Computed values

Compound; Symmetry; Case; Theory; Relative DMFT spectral weight of the magnetic ions at the poorer gap edge (taken as 0 for no gap or a gap set by a wide band) [%]
LiNb2O4; Pnnm, orthorhombic; -; PBEsol+DMFT at 600 K; 0.00
VO; Pmmn; double counting: following, kelvin: 600; PBEsol+DMFT at 600 K; 91
TaMoFe4; P6_3mc, hexagonal; double counting: fixed, bands: pbesol, kelvin: 600; PBEsol+DMFT at 600 K with a fixed double counting; 0.00
Mn2Fe; I4/mmm, tetragonal; -; r2SCAN+DMFT at 600 K with a fixed double counting; 0.00